First-principles data

compound	symmetry	method	result
Al5Au2Y	Immm, No. 71	r²SCAN	Y 4d contribution to N(E_F) in states per eV per Y atom 0.45; Au 5d contribution to N(E_F) in states per eV per Au atom 0.050; Al 3p contribution to N(E_F) in states per eV per Al atom 0.19
Al6PtNi5	Cmmm, No. 65	r²SCAN	Ni 3d contribution to N(E_F) in states per eV per Ni atom 0.46; Pt 5d contribution to N(E_F) in states per eV per Pt atom 0.24; Al 3p contribution to N(E_F) in states per eV per Al atom 0.23